NiAu2F8 (space group C2, no. 5) | r²SCAN+U+rVV10 shifted to the HSE06 gap | refractive index extrapolated to infinite wavelength: 1.74 | high-frequency dielectric constant: 3.01 | 589 nm refractive index: 1.77 | Δn(λ → ∞): 0.294 | 589 nm birefringence: 0.324 | V-number: 28
Li2SrCaBi2 (space group P-3m1, no. 164) | r²SCAN+rVV10 shifted to the HSE06 gap | refractive index extrapolated to infinite wavelength: 3.26 | high-frequency dielectric constant: 10.6 | 589 nm refractive index: 4.23 | Δn(λ → ∞): 0.190 | 589 nm birefringence: 0.140 | energy at which direct absorption first reaches 1 per micrometre: 1.27 eV